CeBiOS2 (P4/nmm)
functional: r2SCAN+rVV10
layer thickness between outermost atomic planes: 10.26 Å
interlayer distance in the bulk crystal: 13.59 Å
shortest interatomic distance between layers: 3.26 Å

ordered InBr0.25Cl0.75 (Pmn21)
functional: r2SCAN+rVV10
layer thickness between outermost atomic planes: 3.74 Å
interlayer distance in the bulk crystal: 6.64 Å
shortest interatomic distance between layers: 3.72 Å